With r2SCAN, we obtain for SrAl₂SiC₃ (P4₂/mmc, #131) a unit cell volume of 180.3 Å³ and a number of formula units Z of 2.
Calculations on MgZnBe2Se4 (Pm) with r2SCANh yield a unit cell volume (8 atoms) of 165.1 Å³ and a volume per atom of 20.64 Å³.
Calculations on Fe₄Cd₃Ge (P4/mmm, #123) with HSE06 (remark: doubtful: it relaxed to a cell whose proportions differ from the given one's by over 8%) yield a unit cell volume (Z = 1) of 132.2 Å³ and a volume per atom of 16.53 Å³.
Calculations on hcp Sc (P63/mmc) with r2SCAN yield a unit cell volume of 49.82 Å³ and a number of atoms in the cell of 2.